DFT results

compound & space group & method & unit cell volume (Z = 1) [Å³] \\
\hline
Ca2NbPt3Si4 & P-4m2 & r²SCAN & 179.5 \\